Computed values

Lu2WMo (space group P4mm), on the lattice of Sc2WMo by WC => near-Fermi-level density of states (DOS, window half-width ≈ 0.2 eV) 0.753 states/eV per atom, average electron speed at the Fermi level 3.841 10⁵ m/s
MgMnRh2 (space group Fm-3m) by DFT-HSE06 (remark: not the ground state) => near-Fermi-level density of states (DOS, window half-width ≈ 0.2 eV) 0.420 states/eV per atom, DOS spin polarization near EF 18.38 %, largest local spin magnetic moment μ_spin 4.209 Bohr magnetons
NbMo3 (space group P4/mmm) by DFT-PBEsol => Debye characteristic temperature from elastic data 444.9 K
Li2MgZnSb2 (space group P-4m2) by DFT-r2SCAN => minimum optical phonon frequency ω_min at the Γ point (imaginary modes negative) 71.13 cm⁻¹
Ba2BiBr (space group R-3m) by r2SCAN+rVV10 => energy above hull (E_hull) 50 meV per atom, cohesive energy per atom 3.82 eV/atom, density 5.53 g/cc, SOC-corrected formation energy -1.695 eV/atom
La6ZnSi2 (10-10) surface (space group P-62m) by DFT-r2SCAN => WF 2.4 eV
amorphous Al50Si50 oxynitride with 50% N by r2SCAN+rVV10 (remark: a learned potential made the glass) => Cahill-Pohl lower limit to the thermal conductivity at 300 K 1.5 W/m·K, high-temperature limit of the Cahill-Pohl minimum thermal conductivity 2.0 W/m·K, vL 8.52 km s⁻¹, vT 4.83 km s⁻¹
K2HgGeSe4 (space group I-42m) by DFT-HSE06 => volume per atom 29 Å³ per atom
ZrTiMoPd (space group F-43m), (110) surface, 9.1 Å film by DFT-PBEsol => γ_surf 2.2 J/m2
CrIr2Pd (space group R-3m) by DFT-r2SCAN => bulk resistivity times mean free path along the axis where the product is largest 19.2 ×10⁻¹⁶ Ω m²
Pmmn Ag3Sn(100)/I4/mcm barium ditelluride (101) by r2SCAN+rVV10 => shortest interatomic distance across the interface 2.73 Å, potential step due to the interface dipole 0.505 eV
w-boron nitride by DFT-r2SCAN (remark: signs depend on the cell's orientation) => piezoelectric charge constant (d15) 1.2 pC/N, piezoelectric charge constant (d31) 0.5 pC/N, piezoelectric charge constant (d33) -1.2 pC/N